LaCuSi (P63/mmc), p-type conduction by HSE06 + SOC => 300 K Seebeck coefficient when doped to 1e+18 carriers per cubic centimeter -13 μV/K, 300 K Seebeck coefficient when doped to 1e+19 carriers per cubic centimeter -13 μV/K, 300 K Seebeck coefficient when doped to 1e+20 carriers per cubic centimeter -14 μV/K
ScPt6Ga (P4/mmm) by r²SCAN => number of electrons in occupied 3d states per Sc atom 1.9, occupied Sc 3d band center relative to the Fermi level -3.16 eV, number of electrons in occupied 5d states per Pt atom 8.9, occupied Pt 5d band center relative to the Fermi level -3.45 eV, number of electrons in occupied 4s states per Ga atom 1.3, occupied Ga 4s band center relative to the Fermi level -6.80 eV
ScHf2PtGeSi (Cmcm) by r²SCAN => cell volume per atom 18.5 Å³ per atom
Ti7B3 (C2/m) by r²SCAN => density ρ 4.57 g cm⁻³, E_hull (compound itself excluded from the hull) 28 meV atom⁻¹, atomization energy per atom 5.64 eV atom⁻¹, DOS at the Fermi level 0.49 per eV per atom
CaPuBr6 (R-3) by r2SCAN+U => size of the Br NMR quadrupolar coupling CQ 110 MHz, frequency of the uppermost Br NQR line 56.2 MHz
ordered Hg0.75Cd0.25Se (Pmn21) by r2SCAN+rVV10 (remark: without LO-TO splitting) => highest Γ-point phonon frequency 190 1/cm
Cs3Tl3PbI8 (R-3m) by r2SCAN+rVV10 => principal component of the electric field gradient at the cesium site -5.49 ×10²¹ V/m², electric field gradient asymmetry η at the cesium nucleus 0.13, size of the Cs NMR quadrupolar coupling CQ 0.455 MHz, frequency of the uppermost Cs NQR line 0.097 MHz, principal component of the electric field gradient at the thallium site 3.25 ×10²¹ V/m², electric field gradient asymmetry η at the thallium nucleus 0.33
LiYCl4 (C2/m), +1% uniaxial strain parallel to [010] by r2SCAN+D3(BJ) => frequency of the lowest Γ-point optical mode (negative values denote imaginary frequencies) 70.71 1/cm